Calculated properties

- La6P5Se (No. 12): r2SCAN+rVV10 calculated E_g 0.00 eV
- KNdSiS4 (P21): HSE06 electronic dielectric constant 4.27, refractive index 2.07, birefringence Δn 0.241, sub-bandgap reflectance 0.121, electronic polarisability 21.8 Å³ per formula unit